DFT results

compound	symmetry	theory	remark	magnetic moment [μB/formula unit]
Mn₂O₆SbSc	R3	DFT (LDA)	not the ground state	10.0
BaSb₂Zn	I4/mmm	DFT (r2SCAN)	-	0.00
GeLi₂S₄Sr	I-42m	DFT (r2SCAN)	-	0.00
AgBrS₃Sb₂	P2₁/m	DFT (r2SCAN)	-	0.00
Se₄Te₂V₃	P3m1	r2SCAN+D3(BJ)	other calculations of this phase find no net moment	3.10
Na2Cd2OTe2	P63/mmc	DFT (r2SCAN)	-	0.00
thallium chloride (TlCl)	Pm-3m	r2SCANh	-	0.00
CuF₆MgSr	P-31c	DFT (r2SCAN)	-	1.00
Ga3VO6	F222	r2SCAN+U	-	0.00
ThSiO4	P21/c	DFT (r2SCAN)	-	0.00
IrVI6	P-31m	r2SCAN+D4	the magnetic order is undecided	0.00
beryllium diphosphide (BeP₂)	I4₁/amd	hybrid DFT (HSE06)	-	0.00
Ir₁₆Si₉	Fm-3m	DFT (PBEsol)	-	0.00
Be₈BiGe₈P₁₅	P1	r2SCANh	-	0.00
BaMnSb2	I4/mmm	vdW-DF-cx	not the ground state	4.18
BiBrO₂Ra	C2/m	r2SCAN+rVV10	-	0.00
AlCrSbO6	P42nm	DFT (r2SCAN)	-	0.00
Al₂GaGePt₂	Pnma	DFT (r2SCAN)	-	0.00
Co₂Fe₈GaSn	I4/mmm	DFT (PBEsol)	another spin order may be lower	19.55
W3Mn3C	Fd-3m	DFT (r2SCAN)	-	3.05
AuSe₂Y	Pnnm	r2SCAN+rVV10	-	0.00
Nb4O5	Cmmm	DFT (r2SCAN)	-	0.00
AgCd2AlSe4	I-42m	DFT (r2SCAN)	-	0.00
F₆Li₃Mo	R32	r2SCAN+U	-	0.00
Hg3ZnSe4	P-43m	HSEsol	-	0.00
Cs₂H₆MnV	Fm-3m	DFT (r2SCAN)	-	8.0
N₇Ti₈	C2/m	DFT (r2SCAN)	-	0.00
LiScMn2O4	Pmmm	DFT (PBEsol)	-	0.00
B2 CoFe	-	DFT (PBE)	-	4.62
O₁₂V₃W₂	Pbcn	r2SCAN+U	-	3.00
Ga5N4	P3m1	DFT (r2SCAN)	-	0.00
AuO₂V	R-3m	revPBE	another spin order may be lower	1.06